First-principles data

| Compound | Space group | Theory | Electron effective mass m* [mₑ] |
|---|---|---|---|
| Fr2YbAgCl6 | Fm-3m | r2SCAN+rVV10 | 7.00 |